First-principles data

orthorhombic As1 Rh1 Sr2 in Amm2, No. 38
functional: r2SCAN+rVV10
states at the Fermi level: 0.32 per eV per atom

bcc Nb(111) deposited on rhombohedral PtTe(0001)
functional: r2SCAN+rVV10
work of separation: 2.24 J/m²
shortest distance across: 2.83 Å
contact potential: -0.882 eV

monoclinic Ag8 Au2 Ga1 in C2/m, No. 12
functional: r²SCAN
nearest neighbours (Ag–Ga): 2.86 Å
nearest neighbours (Ag–Ag): 2.87 Å
nearest neighbours (Ag–Au): 2.89 Å

cubic Al1 Cu1 Ir1 Ti1 in F-43m, No. 216
functional: r²SCAN
bulk modulus: 196 GPa

Ca3SiO in Pnma, at 600 K
functional: r²SCAN
lattice thermal conductivity: 1.8 W/(m K)
isotopically pure lattice thermal conductivity: 1.9 W/(m K)
lattice thermal conductivity in 100 nm grains: 1.8 W/(m K)
lattice thermal diffusivity: 0.95 mm²/s
isochoric heat capacity: 1.94 MJ/(m³ K)
heat capacity weighted anharmonic linewidth percent of frequency: 5.9

monoclinic Ga2 I8 Mg1 in C2/m, No. 12
functional: r2SCAN+rVV10
vibrational free energy (50 K): 17 meV/atom
vibrational free energy (100 K): 7 meV/atom
vibrational free energy (200 K): -27 meV/atom
vibrational free energy (298 K): -72 meV/atom
vibrational free energy (600 K): -256 meV/atom
vibrational free energy (1000 K): -559 meV/atom

tetragonal Al7 La2 Pd1 in I4<sub>1</sub>md, No. 109
functional: r²SCAN
volume: 21 Å³/atom

rhombohedral Li2 Mn1 O8 Sn3 in R-3m, No. 166
functional: r2SCAN+U
magnetic moment: 0.0 μB/atom

tetragonal Ca1 Mg5 Sc4 in P4/mmm, No. 123, Sc-site La (next to 8 Mg and 6 Sc), 1 in 16
functional: OFR2
remark: doubtful: it includes the strain energy of another functional's geometry
substitution energy: 0.1 eV

monoclinic ordered Al<sub>0.75</sub>In<sub>0.25</sub>P<sub>0.25</sub>As<sub>0.75</sub> in Cm, No. 8
functional: HSE06
volume: 19 Å³/atom

orthorhombic As1 Eu1 Mn2 N1 in Cmcm, No. 63
functional: r²SCAN
density: 7.14 g/cm³
energy above competing phases: -23 meV/atom
cohesive energy: 4.18 eV/atom
states at Fermi level: 0.22 per eV per atom

β-Li<sub>3</sub>BN<sub>2</sub>, interstitial Li, in the growth that favours it most
functional: r2SCAN with HSE06 band edges
formation energy with Fermi level in mid gap: 0.32 eV

monoclinic ordered Sc<sub>3</sub>GeTe<sub>0.5</sub>S<sub>1.5</sub> in C2/m, No. 12
functional: r²SCAN
formation energy: -1.6 eV/atom

triclinic Cl6 K1 Ti1 Tl2 in P-1, No. 2
functional: r2SCAN+U+rVV10
magnetisation: 0.041 T

monoclinic ordered Mg<sub>0.5</sub>Zn<sub>0.5</sub>Te<sub>0.25</sub>S<sub>0.75</sub> in Cm, No. 8
functional: LDA+U
remark: doubtful
hole mass (harmonic mean over directions): 0.448 m_e

orthorhombic B2 Mn1 Mo4 Si1 in Fmmm, No. 69, neutral interstitial B, 32-atom cell
functional: LDA
remark: not the ground state
density of states within about 0.4 eV of the Fermi level: 0.595 states/eV per atom
spin polarisation near the Fermi level: 10.66 %
net spin moment of the cell: 8.528 μB
largest spin moment on one atom: 2.178 μB

monoclinic Pb2 Se6 Sn3 in C2/m, No. 12
functional: r2SCAN+rVV10
interband ε2 (0.5 eV): 12
interband ε2 (0.75 eV): 10
interband ε2 (1 eV): 10
interband ε2 (1.25 eV): 7.3
interband ε2 (1.5 eV): 7.4
interband ε2 (2 eV): 13

monoclinic Nb3 Ta2 W2 in C2/m, No. 12
functional: r²SCAN
mean Bader basin volume (Ta): 16.9 Å³
mean Bader basin volume (Nb): 16.0 Å³
mean Bader basin volume (W): 19.8 Å³

tetragonal Mn4 V5 W1 in P4/mmm, No. 123
functional: r²SCAN
electrons per atom (filled shells, V 3d): 3.9
band centre from the Fermi level (filled shells, V 3d): -1.87 eV
electrons per atom (filled shells, W 5d): 5.1
band centre from the Fermi level (filled shells, W 5d): -2.46 eV
electrons per atom (filled shells, Mn 3d): 5.8
band centre from the Fermi level (filled shells, Mn 3d): -2.42 eV

amorphous Al<sub>0.68</sub>Si<sub>0.26</sub>Ti<sub>0.06</sub>O<sub>1.66</sub>
functional: HSE06
remark: a learned potential made the glass
theoretical gap with tail states: 4.364 eV

Sr2AgGa2 in C2/m
functional: r²SCAN
absorption of a small sphere in water (400 to 700 nm): 29 μm²/μm³
absorption of a small sphere in water (700 to 1350 nm): 6.6 μm²/μm³

Ag6AtCl5 in C2/m
functional: r²SCAN
mean Bader charge (Ag): 0.56 e
mean Bader charge (At): -0.22 e
mean Bader charge (Cl): -0.63 e

(311) cubic Hf1 N4 Zr2 surface in Fd-3m, No. 227
functional: r²SCAN
surface energy: 2.0 J/m2

orthorhombic Ag1 Cr1 Hf1 Se4 in Imma, No. 74
functional: r2SCAN shifted to the HSE06 gap
refractive index at long wavelengths: 3.12
electronic permittivity: 9.75
refractive index at 589 nm: 3.49
birefringence at long wavelengths: 0.085
birefringence at 589 nm: 0.218
onset of direct absorption at 1 per μm: 1.29 eV